DFT results

With r2SCAN+rVV10, we obtain for Sr4SbAsBr2 (space group #10) an energy above hull of 35 meV/atom, a cohesive energy of 3.84 eV/atom, a density of 4.27 g/cm³ and a formation energy with spin-orbit coupling of -1.763 eV/atom. With r2SCAN+U, we obtain for Y3Cu2CmO8 (space group #99) an energy above hull of 30 meV/atom, a density of 7.25 g/cm³, a net moment of 0.00 μB per formula unit and a formation energy with spin-orbit coupling of -2.962 eV/atom. Calculations on Cs2BaCdBi2 (space group #26) with r2SCAN+rVV10 yield an energy above hull of 0.0 meV/atom, a cohesive energy of 2.41 eV/atom, a density of 6.33 g/cm³ and a formation energy with spin-orbit coupling of -0.705 eV/atom. Calculations on TaO(AsO4) (space group #85) with DFT (r2SCAN) yield an energy above hull of 15 meV/atom, a cohesive energy of 5.79 eV/atom, a density of 6.43 g/cm³ and a formation energy with spin-orbit coupling of -2.208 eV/atom. With r2SCAN+U, we obtain for TlPuV2O8 (space group #12) an energy above hull of 67 meV/atom and a density of 5.21 g/cm³. Calculations on PuH2Br (space group R-3m) with r2SCAN+rVV10 yield an energy above hull of 0.0 meV/atom, a cohesive energy of 3.54 eV/atom, a density of 8.17 g/cm³ and a formation energy with spin-orbit coupling of -1.039 eV/atom. Calculations on FeNbO4 (space group #30) with r2SCAN+U yield an energy above hull of 12 meV/atom and a density of 5.38 g/cm³. Calculations on ordered Cs0.5K0.5NaSe (space group #99) with r2SCAN+rVV10 yield an energy above hull of 24 meV/atom, a cohesive energy of 2.87 eV/atom and a density of 3.36 g/cm³. With r2SCAN+rVV10, we obtain for C28H26Cu2N6S4 (space group #2) an energy above hull of 202 meV/atom, a cohesive energy of 4.94 eV/atom and a density of 1.70 g/cm³. Calculations on RhNpRuO6 (space group #163) with DFT (r2SCAN) yield an energy above hull of 80 meV/atom, a cohesive energy of 5.57 eV/atom, a density of 8.69 g/cm³ and a formation energy with spin-orbit coupling of -1.914 eV/atom. With r2SCAN+rVV10, we obtain for LuYTe3 (space group #5) an energy above hull of 0.0 meV/atom, a cohesive energy of 4.91 eV/atom, a density of 6.39 g/cm³ and a formation energy with spin-orbit coupling of -1.608 eV/atom. With r2SCAN+rVV10, we obtain for C9H3Cl4NO2 (space group #19) an energy above hull of 280 meV/atom, a cohesive energy of 5.02 eV/atom and a density of 1.87 g/cm³.